Computed values

| formula | symmetry | method | remark | alloy formation enthalpy from the R-3 parent compounds Rb2CdSnCl6 and K2CdSnCl6 [meV atom⁻¹] |
|---|---|---|---|---|
| SnCdRbKCl6 | R3 | DFT (PBEsol) | doubtful: the cell and its end members may not have kept one structure | 0.894 |